Simulation summary

Ba4RhIr2O10 (Cmc2_1) by r2SCAN => elastic constant (C44) 48.5 GPa, elastic constant (C55) 46.1 GPa, elastic constant (C66) 39.5 GPa
ZrO2 (Pca21), As on O's site, site 4a at 0.13 0.43 0.36 by r²SCAN with HSE06 band edges (remark: further charges may be stable) => emission width at 300 K (hole capture at charge -1) 0.57 eV
Y3Mg3CuAg2 (P-62m) by r2SCAN => mean Bader charge (Y) 1.54 e, mean Bader charge (Mg) 1.22 e, mean Bader charge (Cu) -3.13 e, mean Bader charge (Ag) -2.57 e
spinel CuCr2Te4 by r²SCAN+rVV10 => volume 24.7 Å³/atom